DFT results

[PET-MAD-S 1.6 (machine-learned potential)] Sr3CaS4 (Pm-3m): unit cell volume (8 atoms) = 212.9 Å³
[r²SCAN+rVV10] YbI2 (#164): cell volume V = 117.2 Å³, number of atoms in the cell = 3
[DFT (r2SCAN)] La3CO2I3 (#2): volume of the conventional unit cell = 522.5 Å³, number of formula units Z = 2, volume per atom = 29.03 Å³
[HSE12s] MgYFe4 (F-43m) (remark: doubtful): unit cell volume = 441.4 Å³, number of formula units Z = 4